DFT results

hexagonal NbN(10-10) grown on hexagonal Ru(10-10) was studied in r²SCAN+rVV10, where its work of separation equals 3.41 J/m², its shortest distance across equals 2.06 Å and its contact potential equals 0.665 eV.
Within r²SCAN+rVV10, NaCl-type InTe(110) grown on cubic pyrochlore Ca2Nb2O7(110) (remark: this method failed a lab check: work of separation) is found to have a work of separation of 0.55 J/m².
full-Heusler Co2FeAl(110) grown on L21 Co2FeSi(110) was studied in r²SCAN+rVV10, where its work of separation equals 5.65 J/m², its shortest distance across equals 2.36 Å and its contact potential equals -0.0886 eV.
orthorhombic InS(100) grown on tetragonal TmOI(001) was studied in r²SCAN+rVV10, where its work of separation equals 0.12 J/m², its shortest distance across equals 3.69 Å and its interface dipole equals 0.03 eV.
Within r²SCAN+rVV10, trigonal Si3N4(10-10) grown on cubic ZrOS(110) is found to have a work of separation of 1.77 J/m², a shortest distance across of 1.66 Å and an interface dipole of -0.159 eV.
Within r²SCAN+rVV10, TiO2(110) [P42/mnm] grown on 4H SiC(10-10) is found to have a work of separation of 1.86 J/m², a shortest distance across of 1.48 Å and an interface dipole of 0.288 eV.
Within r²SCAN+rVV10, rhombohedral Sb2Te3(0001) grown on cubic Cs2PbCl6(111) is found to have a work of separation of 0.229 J/m², a shortest distance across of 3.75 Å and an interface dipole of -0.807 eV.
Within r²SCAN+rVV10, Fm-3m LaBi(100) on I4/mcm Mo5Si3(100) is found to have a work of separation of 2.21 J/m², a shortest distance across of 2.75 Å and a contact potential of -0.44 eV.
Within r²SCAN+rVV10, cubic PbSe(100) grown on orthorhombic BaCeO3(010) is found to have a work of separation of 0.848 J/m², a shortest distance across of 2.39 Å and an interface dipole of 1.80 eV.
Ni(001) bonded to Ti-ended CaTiO3(010) (orthorhombic perovskite structure) was studied in r²SCAN+rVV10 (remark: this method failed a lab check: a work of adhesion's change between two substrates), where its work of separation equals 1.90 J/m², its work of adhesion (at most twice the metal's surface energy) equals 1.90 J/m² and its contact angle equals 110 degrees.
Cu(001) bonded to B-ended MoB2(0001) (rhombohedral MoB2 structure) was studied in r²SCAN+rVV10, where its work of separation equals 3.40 J/m², its work of adhesion (at most twice the metal's surface energy) equals 3.40 J/m², its contact angle equals 47 degrees and its spacing equals 1.91 Å.
Within r²SCAN+rVV10, face-centered cubic Au(111) grown on orthorhombic ScAlN2(100) [wurtzite (11-20)] (remark: this method failed a lab check: work of separation) is found to have a work of separation of 1.58 J/m².
Within r²SCAN+rVV10, tetragonal VNi3(001) grown on orthorhombic Ti9Se2(010) is found to have a work of separation of 3.71 J/m², a shortest distance across of 2.42 Å and a contact potential of 0.58 eV.
Within r²SCAN+rVV10, P42/mnm TiO2(100) on Fm-3m CrN(100) is found to have a work of separation of 1.62 J/m², a shortest distance across of 1.93 Å and an interface dipole of 1.53 eV.
monoclinic Nb2Se3(10-1) grown on hexagonal MoC(10-10) was studied in r²SCAN+rVV10, where its work of separation equals 0.846 J/m², its shortest distance across equals 2.02 Å and its contact potential equals -0.549 eV.
Within r²SCAN+rVV10, cubic ScS(100) grown on rhombohedral ZnGeO3(0001) (remark: this method failed a lab check: work of separation) is found to have a work of separation of 0.89 J/m².